First-principles data

With DFT-PBEsol, we obtain for V2Ru3Zn in P4/mmm, #123 (under uniaxial strain of -2.4% in the [001] direction) a lowest optical phonon at the zone centre (negative if imaginary) of 120.8 cm⁻¹.

With DFT-HSE06, we obtain for Ge2BiSe3 in C2/m, #12 a calculated smallest direct gap of 0.785 eV.

With DFT-r2SCAN, we obtain for Dy5Ni2Sb in I4/mcm a shear modulus of 24.7 GPa, a Young's modulus of 66.1 GPa, a Poisson ratio of 0.34, a density of 9.12 g/cm³, a hydrostatic bulk modulus of 68.5 GPa and a universal anisotropy index of 0.64.

Calculations on BaNbSbO6 in Cm, #8 with r2SCAN+D3(BJ) (remark: doubtful) yield an electron effective mass of 3.32 m_e.

Calculations on the (100) surface of Cu3Hf2Ta2O12 in Pn-3 with r2SCAN+U (remark: may be polar) yield a surface energy of 1.46 J/m2.

Calculations on free carriers (electrons) in ordered inverse spinel Mg2TiO4 with HSE06 with spin–orbit coupling yield a Seebeck coefficient at 300 K (doping 1e+18 per cm³) of -678 μV/K, a Seebeck coefficient at 300 K (doping 1e+19 per cm³) of -480 μV/K, a Seebeck coefficient at 300 K (doping 1e+20 per cm³) of -286 μV/K and a Seebeck coefficient at 300 K (doping 1e+21 per cm³) of -120 μV/K.

With DFT-r2SCAN, we obtain for Zn3(BO3)(PO4) in Cm a bulk modulus of 104 GPa.

Calculations on Zr3MnGa3 in C2/m, #12 with DFT-r2SCAN yield a formation energy of -0.60 eV/atom.

With DFT-PBEsol, we obtain for hcp Fe in P6_3/mmc, #194 (+1.5% shear, axes [0001] and [1-100]) a lowest optical phonon at the zone centre (negative if imaginary) of 247.3 cm⁻¹.

Calculations on Zr3FeN in Cmcm, #63 with r2SCAN with spin–orbit coupling yield a magnetic anisotropy constant of 0.52 MJ/m³ and a magnetic anisotropy energy of 0.26 meV per magnetic atom.

With r2SCAN with spin–orbit coupling, we obtain for electrons in NbSe2Br2 in P-1 (remark: The undoped crystal's own electrons and holes change the coefficient by 10 μV/K or more up to 10¹⁸ per cm³ at 900 K, and the second set's often at heavier doping and lower temperature too. Those values hang on the gap, and on giving electrons and holes the same relaxation time. r2SCAN usually makes a gap too narrow. HSE06 gives these bands a gap of 1.84 eV) a Seebeck coefficient at 600 K (doping 1e+18 per cm³) of -700 μV/K, a Seebeck coefficient at 600 K (doping 1e+19 per cm³) of -502 μV/K, a Seebeck coefficient at 600 K (doping 1e+20 per cm³) of -305 μV/K and a Seebeck coefficient at 600 K (doping 1e+21 per cm³) of -122 μV/K.

With DFT-r2SCAN, we obtain for Y2Co3Si in R-3m, #166 a states at the Fermi level per eV per atom of its element (Y 4d) of 0.43, a states at the Fermi level per eV per atom of its element (Co 3d) of 0.39 and a states at the Fermi level per eV per atom of its element (Si 3p) of 0.17.

With PET-OMat-S (machine-learned potential), we obtain for ZnIn3AsTe4 in P1, #1 (P1 ordered phase, 50% dissimilar pairs) a volume of 34.0 Å³/atom.

With r2SCAN+U+rVV10, we obtain for TlFe2Cl8 in C2/m an electron mass (at 5° from c) of 2.6 m_e, an electron mass (at 5° from the normal to the bc plane) of 13 m_e and an electron mass (along b) of 20 m_e.

With DFT-r2SCAN, we obtain for Ag4Zn5Sn in Immm, #71 a states at the Fermi level per eV per atom of its element (Ag 4d) of 0.049, a states at the Fermi level per eV per atom of its element (Zn 3d) of 0.006, a states at the Fermi level per eV per atom of its element (Sn 5s) of 0.059 and a states at the Fermi level per eV per atom of its element (Sn 5p) of 0.69.

Calculations on CaNdCo2 in R3m, #160 with DFT-r2SCAN yield an energy above competing phases of 36 meV/atom.